{"formula": "boron arsenide (110) [F-43m]/calcium sulfate (001) [Cmcm]", "xc": "r2SCAN+rVV10", "interfacial work of separation [J/m2]": 0.226, "shortest interatomic distance across the interface [angstrom]": 2.95, "interfacial dipole [eV]": 0.0101}